formula	symmetry	theory	position of the strongest infrared absorption band [1/cm]	intensity of the strongest infrared line [km/mol]	sum of infrared (IR) band intensities [km/mol]	highest polar longitudinal optical phonon frequency [1/cm]	experiment
orthorhombic Na₂MnCl₄	Pbam, orthorhombic	r2SCAN+U and HSE06	158	325	1044	285	-
BaSm2NiO5	Immm	r2SCAN+U and HSE06	309	1535	6635	759	-
rhombohedral NiIrF₆	R-3, rhombohedral	r2SCAN+U and HSE06	558	1084	2083	656	-
monoclinic DyMoO₄F	P2₁/c, monoclinic	DFT-r2SCAN	732	1236	5022	995	-
orthorhombic CsTmSiS₄	P2₁2₁2₁, orthorhombic	r2SCAN+rVV10 and r2SCAN	552	409	2140	589	-
rhombohedral CaSc₂HfS₆	R3, rhombohedral	DFT-r2SCAN	267	2463	8021	389	-
monoclinic CaCuP₂O₇	P2₁/c, monoclinic	r2SCAN and HSE06	1103	772	7647	1217	-
Ba10(PO4)6S	P-3	DFT-r2SCAN	992	7098	24842	1082	-
lithium fluoride (LiF)	-	DFT-r2SCAN	319	626	626	659	zone-centre LO phonon = 659 cm⁻¹ (NaCl type)
tetragonal tripotassium vanadate (K₃VO₄)	I-42m, tetragonal	DFT-r2SCAN	784	1924	3558	861	-
monoclinic AgSnTeO₆	C2/c, monoclinic	r2SCAN and HSE06	532	1539	6281	709	-
beta-copper iodide	P-3m1, trigonal	r2SCAN+rVV10 and r2SCAN	86	45.6	57.2	175	CuI (phase not stated): zone-centre LO phonon = 151 cm⁻¹ (40 K)
orthorhombic thallium(I) tetrafluoroborate (TlBF₄)	Pnma, orthorhombic	DFT-r2SCAN	995	758	2383	1152	-
Cs2AgSbCl6 double perovskite	Fm-3m	r2SCAN+rVV10 and r2SCAN	196	2140	2473	263	-
orthorhombic BaZnSnS₄	Fdd2, orthorhombic	r2SCAN+rVV10 and r2SCAN	335	186	1948	392	-
tetragonal Zn₅In₂Te₈	I-4m2, tetragonal	r2SCAN+rVV10 and r2SCAN	154	351	2022	215	-
tetragonal CdZnO₂	P-4m2, tetragonal	DFT-r2SCAN	352	1409	2225	500	-
wurtzite-stannite Ag₂ZnGeS₄	-	DFT-r2SCAN	350	336	1876	408	-
trigonal Cd₂TeS	P3m1, trigonal	r2SCAN+rVV10 and r2SCAN	208	412	882	288	-
monoclinic MgPd₂F₈	C2/m, monoclinic	r2SCAN and HSE06	563	783	3210	667	-
monoclinic ZrSeS₂	P2₁/m, monoclinic	r2SCAN+rVV10 and r2SCAN	239	533	836	530	-
2H-MoSeS	P63mc	r2SCAN+rVV10 and r2SCAN	353	44.2	69.4	442	-
monoclinic BaAu₂GeSe₂S₂	C2, monoclinic	r2SCAN+rVV10 and r2SCAN	361	331	1238	378	-